| crystal | symmetry | theory | EFG V_zz (Y) [×10²¹ V/m²] | EFG asymmetry parameter η at the Y site |
|---|---|---|---|---|
| yttrium fluoride (YF3) | P6_3cm | r2SCAN | -3.79 | 0.94 |